DFT results

compound, symmetry, case, functional, result
HfZr2Ni3PdAs4, Pm, -, HSE06 with spin–orbit coupling, "σ_3/τ (undoped, 300 K) 16 ×10¹⁸ per Ω m s; σ_3/τ (undoped, 600 K) 17 ×10¹⁸ per Ω m s; σ_3/τ (undoped, 900 K) 18 ×10¹⁸ per Ω m s"
Ga7AlSb8, F-43m, "(110) surface, ending in Ga4Sb4 over Ga3AlSb4, from the bulk band edges", r2SCAN+rVV10, valence band maximum below the vacuum level 4.7 eV
BaCu8As4, I4/m, -, DFT (PBEsol), EPC constant λ 0.33; relative contribution of the three lowest phonon branches to λ 16 %; critical temperature for superconductivity 0.00 K; T_c^aniso 0.00 K; Sommerfeld constant γ including the electron-phonon factor (1 + λ) 13 mJ/(K² mol of formula units); total density of states at E_F (spin up + spin down) 0.33 per eV per atom
V9Te8, P1, -, r2SCAN meta-GGA, magnetic moment 0.0 μB/atom
HoPSe4, P-1, -, r2SCAN+rVV10, conduction-band effective mass 0.74 mₑ
La2Pd4AgGa3, P-4m2, -, r2SCAN meta-GGA, "Drude plasma frequency 4.49 eV; rms band velocity at the Fermi level 5.27 ×10⁵ m/s; figure of merit ρ_0λ 13.5 ×10⁻¹⁶ Ω m²; plasma frequency along the direction where it is lowest 3.48 eV; ω_p,max 4.91 eV; ρλ along the most favorable axis 11.0 ×10⁻¹⁶ Ω m²"
Ge0.875Sn0.125/Ge on Ge(001), -, -, HSE06 with spin–orbit coupling, theoretical E_g(Ge) 0.716 eV
HfTiNbPd, P4mm, -, r2SCAN meta-GGA, Pd 4d PDOS per atom integrated over occupied states 9.2; Pd 4d-band center vs. E_F (occupied states) -3.90 eV
V2WGe6, C222, -, r2SCAN meta-GGA, Fermi-level density of states g(E_F) in the presence of SOC 0.25 per eV per atom
strontium nitride fluoride (Sr2NF), I4_1/amd, -, r2SCAN meta-GGA, ΔE(VB1–VB2) 0.00 eV
Zr2PTe2, R-3m, -, r2SCAN+rVV10, DOS at the Fermi level 0.34 per eV per atom
Ni2HfAl, P6_3/mmc, -, r2SCAN meta-GGA, Fermi-level density of states g(E_F) in the presence of SOC 0.63 per eV per atom; cohesion energy calculated with SO coupling 5.34 eV per atom
BiNi2FeO6, R3, -, r2SCAN+U and HSE06, "peak electromechanical coupling k² of the shear thickness mode 3.0 %; max. e31,f (clamped film) 0.69 C/m2; energy-harvesting figure of merit FOM_max 3.6 GPa"
K2CeHgS4, P2/m, -, r2SCAN+rVV10, ΔE(VB1–VB2) 0.58 eV
Li3CdSi, Cmcm, -, r2SCAN meta-GGA, EFG tensor eigenvalue V_zz for Cd 5.94 ×10²¹ V/m²; η_Q(Cd) 0.91; EFG tensor eigenvalue V_zz for Si -0.97 ×10²¹ V/m²; η_Q(Si) 0.85
CsRbAl2S4, C2, -, HSE06+BSE, index of refraction at 589 nm (excitons included) 2.057